{"formula": "FrLuSe2", "case": "(11-20) thin film, ca. 8 Å thick, in the ordered crystal's own setting, outermost Fr sites occupied by Cs", "xc": "HSEsol", "ionization potential [eV]": 4.77}
{"formula": "FeP2O7", "sg": "P21/m", "xc": "r2SCAN+U", "log moment slope with log volume": 0.01, "hydrostatic bulk modulus [GPa]": 40.9}
{"formula": "chalcopyrite BeSnP2", "xc": "DFT-r2SCAN", "density [g/cm³]": 3.96, "energy above competing phases [meV/atom]": 4, "cohesive energy [eV/atom]": 3.75}
{"formula": "LaZn2Ge2", "sg": "P4/nmm", "xc": "DFT-r2SCAN", "bulk modulus [GPa]": 79}